- Ba2CdAs2 (Cmc21): HSEsol unit cell volume (Z = 4) 632.4 Å³, volume per atom 31.62 Å³
- NbZnI₄ (C2/m, No. 12): r2SCAN+D3(BJ) unit cell volume 380.3 Å³, number of atoms in the cell 12
- PbHgF₆ (R3̄, No. 148): r²SCAN unit cell volume (hexagonal axes) 383.5 Å³, number of formula units Z 3
- MgBi₂S₆ (C2/m, No. 12): GGA-PBEsol unit cell volume 432.8 Å³, number of formula units Z 2, volume per atom 24.05 Å³
- Zn₄MnTe₄Se (I4̄, No. 82): r2SCAN+rVV10 unit cell volume 549.0 Å³, number of formula units Z 2
- B2 RhBe: r²SCAN unit cell volume (2 atoms) 21.12 Å³
- CdZn₅P₄ (P4̄2m, No. 111): DFT-LDA unit cell volume 182.4 Å³, number of formula units Z 1
- YBiCu₂Te₄ (P2/m, No. 10): N12 unit cell volume (8 atoms) 220.2 Å³
- Ca2GaNbO6 (P21/c): r²SCAN unit cell volume (20 atoms) 229.4 Å³, volume per atom 11.47 Å³
- FrLiHgSe₂ (I4̄m2, No. 119): PET-MAD-S 1.6 (machine-learned potential) unit cell volume 302.9 Å³, number of formula units Z 2
- Re2Al (I4/mmm): r²SCAN unit cell volume (Z = 2) 85.02 Å³
- ZnMn₂Te₄ (Fd3̄m, No. 227): SevenNet-l3i5 (machine-learned potential) unit cell volume (56 atoms) 1535 Å³, volume per atom 27.41 Å³
- PbFCl-type BaFI: SevenNet-0+D3(BJ) (machine-learned potential) unit cell volume 173.7 Å³, number of formula units Z 2
- WCo₂Ga (P4/mmm, No. 123): r²SCAN unit cell volume 48.47 Å³, number of formula units Z 1
- Ni5Cu3In4 (P3m1): SevenNet-0 (machine-learned potential) unit cell volume (12 atoms) 171.0 Å³
- MnFeP₂S₆ (C2, No. 5): rev-vdW-DF2 unit cell volume (Z = 2) 379.7 Å³
- Ta₃AlC₂ MAX phase: GGA-PBE unit cell volume (12 atoms) 160.4 Å³
- indium (R3̄m, No. 166): PET-OMat-S (machine-learned potential) unit cell volume (hexagonal axes, 3 atoms) 84.19 Å³
- V₃NiO₄F₄ (Ama2, No. 40): PBE+U unit cell volume (48 atoms) 546.7 Å³, volume per atom 11.39 Å³
- CrN (I4/mmm): GGA-PBE unit cell volume 35.36 Å³, number of atoms in the cell 4
- Sr₄NiO₅ (Pmmn, No. 59): r2SCAN+U unit cell volume (Z = 2) 316.4 Å³, volume per atom 15.82 Å³
- TiCrN (P4/nmm, No. 129): MACE-MPA-0 (machine-learned potential) unit cell volume 62.75 Å³, number of atoms in the cell 6, volume per atom 10.46 Å³
- Ni₂PtO₄ (Cmmm, No. 65): r2SCAN+U unit cell volume (Z = 2) 152.5 Å³, volume per atom 10.89 Å³
- TiPdPtAl₇ (I4mm, No. 107): r²SCAN unit cell volume (20 atoms) 329.8 Å³